Computed values

r2SCAN meta-GGA gives a neutral indium vacancy defect ($\mathrm{Vac_{In}}$) in Au$_{3}$InSb$_{2}$ in I4/mmm, no. 139 a change in total supercell magnetisation on introducing a vacancy of 0.00 μ_B.
r2SCAN meta-GGA gives the (01$\bar{1}$2) facet of Al$_{3}$Cs$_{2}$F$_{12}$Na in R$\bar{3}$m, no. 166 (outermost layer half a plane of F, subsurface F, from the bulk band edges) a surface IP of 9.2 eV.
r2SCAN meta-GGA predicts that BaGeO$_{8}$V$_{2}$ in P$\bar{3}$, no. 147 (at 300 K) has a cubic anharmonic force as a percentage of the harmonic force at classical thermal displacements of 14, a Γ$_{4ph}$ as a percentage of Γ$_{total}$ for heat-carrying phonons of 14 and a tunnelling contribution as a percentage of thermal conductivity of 15.
HSE06 hybrid DFT predicts that Cu$_{3}$Pt$_{2}$ in R$\bar{3}$m, no. 166 (-2.4% biaxial strain in the (0001) plane) has a calculated band gap of 0.0 eV.
r2SCAN meta-GGA gives Pu2H3Se in P63/mmc a local magnetic moment on Pu of 4.54 μ_B and a local magnetic moment on Se of -0.07 μ_B.
optB88-vdW gives TaMo3 in Immm (-2% uniaxial strain along [001]) an electronic density of states near the Fermi level (within about 0.2 eV) of 0.492 states/eV per atom and an average Fermi velocity of 7.504 10⁵ m/s.
r2SCAN meta-GGA gives Ga$_{5}$Mo$_{2}$ in P4/mbm, no. 127 a theoretical density of 8.09 g/cc, a decomposition energy ΔE$_{d}$ (compound minus competing phases) of 57 meV atom⁻¹, a cohesive energy of 3.76 eV/atom and a DOS at E$_{F}$ of 0.47 per eV per atom.
r2SCAN meta-GGA predicts that FeGe$_{2}$Rh in Pmc2$_{1}$, no. 26 has a heat of formation of -0.2 eV/atom.